Simulation summary

Within r2SCAN+rVV10, C12H14Cl2O4 in C2/c, No. 15 is found to have a volume of the unit cell (Z = 4) of 1292 Å³ and a volume per atom of 10.09 Å³.

C2HgN2 in I-42d, No. 122 was studied in MACE-MPA-0+D3(BJ) (machine-learned potential) (remark: doubtful: it relaxed to a cell whose proportions differ from the given one's by over 8%), where its volume of the unit cell equals 859.3 Å³ and its number of formula units Z equals 8.

AgCrTiS4 in I212121 was studied in r2SCAN, where its volume of the unit cell equals 538.4 Å³ and its number of atoms in the cell equals 28.

Within mBEEF, MgAl5 in P-6m2 is found to have a volume of the unit cell (Z = 1) of 102.3 Å³ and a volume per atom of 17.06 Å³.

Ti3Ag in P4/nmm, No. 129 was studied in r2SCAN, where its volume of the unit cell equals 137.8 Å³ and its number of formula units Z equals 2.

Within r2SCAN+rVV10, Cs2CdSnCl6 in Fm-3m, No. 225 is found to have a volume of the unit cell of 1239 Å³ and a number of atoms in the cell of 40.

ordered GeS0.2Se0.4Te0.4 in P1, No. 1 was studied in r2SCAN, where its volume of the unit cell equals 507.9 Å³ and its number of atoms in the cell equals 20.

V6PtSi in Pm-3, No. 200 was studied in MACE-MPA-0 (machine-learned potential), where its volume of the unit cell (8 atoms) equals 106.8 Å³ and its volume per atom equals 13.35 Å³.

TiGe2 in I4/mmm, No. 139 was studied in r2SCAN, where its volume of the unit cell (Z = 2) equals 96.29 Å³.

Within PET-OMat-S (machine-learned potential), Nb2Fe3 in I4/mmm is found to have a volume of the unit cell (10 atoms) of 140.3 Å³.

Sr2Sn3O8 in C2/m, No. 12 was studied in PBEsol, where its volume of the unit cell (26 atoms) equals 386.7 Å³.

NaMnH4 in Cmmm, No. 65 was studied in PET-OMat-S (machine-learned potential), where its volume of the unit cell equals 128.8 Å³ and its number of formula units Z equals 2.

beta-HfMo2O8 in C2/c was studied in PET-MAD-S 1.6 (machine-learned potential), where its volume of the unit cell equals 566.0 Å³ and its number of formula units Z equals 4.

Within r2SCAN, Li3Pd2CuH9 in P-3m1, No. 164 is found to have a volume of the unit cell (15 atoms) of 121.6 Å³ and a volume per atom of 8.110 Å³.

Within B3LYP, Ti9Sn4O26 in P42/mnm, No. 136 is found to have a volume of the unit cell of 865.8 Å³, a number of atoms in the cell of 78 and a volume per atom of 11.10 Å³.

Sc2S in P63/mmc, No. 194 was studied in PET-MAD-S 1.6 (machine-learned potential), where its volume of the unit cell (Z = 2) equals 124.4 Å³.

PtAg in P4/nmm, No. 129 was studied in EAM (force field), where its volume of the unit cell (4 atoms) equals 63.03 Å³.

Within MACE-MPA-0+D3(BJ) (machine-learned potential), AuAlS2 in I-42d, No. 122 (remark: doubtful: it relaxed to a cell whose proportions differ from the given one's by over 8%) is found to have a volume of the unit cell (Z = 4) of 328.3 Å³.

Within r2SCAN, ordered Ga0.4Al0.6N in R3m, No. 160 is found to have a volume of the unit cell (hexagonal axes, 30 atoms) of 324.2 Å³ and a volume per atom of 10.81 Å³.

Within PET-OMat-S+D3(BJ) (machine-learned potential), solid hydrogen peroxide (HO) in P41212 is found to have a volume of the unit cell of 124.5 Å³, a number of formula units Z of 8 and a volume per atom of 7.780 Å³.

Within r2SCAN+U, Bi17W3O34 in P1 is found to have a volume of the unit cell of 873.7 Å³ and a number of atoms in the cell of 54.

Within optB88-vdW, wurtzite GaN is found to have a volume of the unit cell (4 atoms) of 47.38 Å³.

Au2ZrTiO5 in Cm, No. 8 was studied in r2SCAN+U, where its volume of the unit cell (18 atoms) equals 253.4 Å³.

Mn3AlC in Pnma, No. 62 was studied in r2SCAN, where its volume of the unit cell (20 atoms) equals 234.6 Å³.